We ran optB86b-vdW on C₂N₄NbTa₅ in #38 and found that its density of electronic states g(E) within roughly 0.4 eV on either side of the Fermi level is 0.250 states/eV per atom.
We ran r2SCAN+SOC on a neutral Ta interstitial in Ba3Sc2TaO9 in P-3m1 (30-atom cell) and found that its density of electronic states g(E) within roughly 0.4 eV on either side of the Fermi level is 0.097 states/eV per atom.